crystal	symmetry	functional	remark	heat of formation [eV per atom]	observed
GeSnC	I41md	GGA-PBEsol	-	0.75	-
Rh₃Zr₂Mg	No. 123	PET-OMat-S (machine-learned potential)	-	-0.77	-
LaHI₂	No. 160	r²SCAN+rVV10	-	-1.51	-
Mo4S3SeTe4	P3m1	r²SCAN+rVV10	-	-0.41	-
BaSr3Mn4O12	P-6m2	r²SCAN+U	-	-2.53	-
Pb₃SiSe	No. 74	TM	doubtful: it includes the strain energy of another functional's geometry	0.18	-
orthorhombic perovskite barium zirconium sulfide	-	r²SCAN+rVV10	-	-2.16	-
CdCa₂I₆	No. 12	r²SCAN+D3(BJ)	-	-1.72	-
InY₃S₆	No. 36	r²SCAN	-	-1.99	-
hcp Co	P63/mmc	r²SCAN	-	0.03	Co (face-centered cubic, Fm-3m): formation enthalpy 0.11 kcal/mol (298 K, relative to hexagonal Co)
Rh₂MgSb	No. 225	r²SCAN+rVV10	-	-0.54	-
ordered Hg₀.₈Cd₀.₂S₀.₆Se₀.₄	No. 107	GGA-PBEsol	-	-0.16	-
SrGaMoO5	C2/c	r²SCAN+U	-	-2.44	-
Ga₄Sb₃Se₄	No. 149	r²SCAN+D4	-	-0.45	-
LaNiRhZn	R3m	r²SCAN	-	-0.48	-
La3Mg2TaO9	P21/c	r²SCAN	-	-3.47	-